First-principles data

crystal, space group, theory, result
hexagonal CeRu3B2, "P6/mmm, #191", DFT-r2SCAN, B 2p orbital occupancy per atom 2.3; band center ε_2p − EF of occupied B states -3.75 eV
tetragonal Ca2NiIr3Sb4, "P-4m2, #115", DFT-r2SCAN, width of the hyperbolic frequency range 0.00 eV; average interband ε₂ between 800 and 2500 nm 35